Computed values

ZnCu₈Ni₂ (space group C2/m) by r2SCAN -> resistivity times mean free path along worst axis 8.28 ×10⁻¹⁶ Ω m²
KEuN₃H₆ (space group P2₁/c) by r2SCAN -> resistivity times mean free path along worst axis 212 ×10⁻¹⁶ Ω m², spin polarisation of current -43 %
Pd₄La₃Ca₃ (space group Amm2) by r2SCAN -> resistivity times mean free path along worst axis 34.4 ×10⁻¹⁶ Ω m²
Zn₃Sr₂ (space group Cmce) by r2SCAN -> resistivity times mean free path along worst axis 31.5 ×10⁻¹⁶ Ω m²
V2RhPt8 (space group C2/m) by r2SCAN -> resistivity times mean free path along worst axis 16.0 ×10⁻¹⁶ Ω m², spin polarisation of current 20 %
IrYLa₂Ca (space group P4/mmm) by r2SCAN -> resistivity times mean free path along worst axis 20.2 ×10⁻¹⁶ Ω m²
Ni₂CaAs₂ (space group I4/mmm) by r2SCAN -> resistivity times mean free path along worst axis 14.3 ×10⁻¹⁶ Ω m²
V₅Si₃B (space group P6₃/mcm) by r2SCAN -> resistivity times mean free path along worst axis 17.8 ×10⁻¹⁶ Ω m²
Au14InSn (space group P4/mmm) by r2SCAN -> resistivity times mean free path along worst axis 11.4 ×10⁻¹⁶ Ω m²
Ag₆Zr₂Sc (space group R3̄m) by r2SCAN -> resistivity times mean free path along worst axis 15.4 ×10⁻¹⁶ Ω m²
Ca2Zn3Al4Sn (space group P-4m2) by r2SCAN -> resistivity times mean free path along worst axis 95.1 ×10⁻¹⁶ Ω m²
In₅AgSc₂ (space group Pbam) by r2SCAN -> resistivity times mean free path along worst axis 21.0 ×10⁻¹⁶ Ω m²